DFT results

| crystal | space group | theory | result |
|---|---|---|---|
| RbPSe6 | Pca21 | HSE06 | unit cell volume (Z = 4) 1019 Å³ |
| Cu3O | P-31m, #162 | AM05 | cell volume V (Z = 2) 84.70 Å³ |